[DFT-r2SCAN] TmMn2Ge2 (I4/mmm, no. 139): cell volume = 176.2 Å³, number of atoms in the cell = 10
[AM05] WAl5 (R32, no. 155): cell volume (hexagonal axes) = 271.7 Å³, number of atoms in the cell = 18
[HSEsol] Zn2Pt2SnO8 (Pnnm, no. 58): cell volume (Z = 2) = 285.2 Å³
[DFT (LDA)] Sn4PbSi3 (R3m, no. 160): cell volume (hexagonal axes, Z = 3) = 671.9 Å³
[DFT-PBEsol] Ca2Ni3Sn (R-3m, no. 166): cell volume (hexagonal axes, Z = 3) = 309.2 Å³, volume per atom = 17.18 Å³
[DFT-r2SCAN] LiLuO2 (C2/c, no. 15): cell volume (Z = 8) = 380.8 Å³
[DFT-r2SCAN] SrZnGaGe2 (I-4m2): cell volume = 212.3 Å³, number of formula units Z = 2
[DFT-r2SCAN] W14O41(O2) (P-1): cell volume (Z = 1) = 790.0 Å³, volume per atom = 13.86 Å³
[DFT-PBEsol] cobalt metal (Co) (Fm-3m, no. 225): cell volume = 42.05 Å³, number of atoms in the cell = 4, volume per atom = 10.51 Å³
[PET-OMat-S (machine-learned potential)] TiNi2Al9 (P-1, no. 2): cell volume = 177.8 Å³, number of atoms in the cell = 12
[DFT-r2SCAN] CaCuN (P42/mmc, no. 131): cell volume (6 atoms) = 91.38 Å³
[DFT-r2SCAN] Y2Ni4ZnGe3 (P-4m2): cell volume = 157.0 Å³, number of atoms in the cell = 10
[DFT-PBEsol] Ta3WCo6 (P1): cell volume (10 atoms) = 127.9 Å³
[DFT-PBEsol] ordered K0.5Na0.5I (R-3m, no. 166): cell volume (hexagonal axes, 12 atoms) = 450.2 Å³
[DFT-PBEsol] CoIr (P4/mmm, no. 123): cell volume = 24.32 Å³, number of atoms in the cell = 2
[r²SCAN+rVV10+SOC] BeHg2ZnTe4 (Pmm2): cell volume (Z = 1) = 235.7 Å³